According to r²SCAN+U, the potassium tantalum tungsten oxide K2TaWO6 (Fm-3m) has a states at the Fermi level of 0.13 per eV per atom.